Computed values

Heusler InPd2Zr | DFT-HSE06 | unit cell volume (16 atoms): 285.1 Å³
At6Cs4KNa (space group C2/m, #12) | DFT-PBEsol | unit cell volume: 1260 Å³ | number of atoms in the cell: 24